compound & symmetry & method & incompressibility [GPa] \\
\hline
Ba$_{2}$Ca$_{3}$Si$_{7}$ & P$\bar{6}$2m & r²SCAN & 55 \\
YB$_{2}$C & Pbam & r²SCAN & 185 \\
Tb$_{3}$Au$_{3}$Ga$_{8}$ & Immm & r²SCAN & 98 \\
AgInSTe & Cc & GGA-PBEsol & 52 \\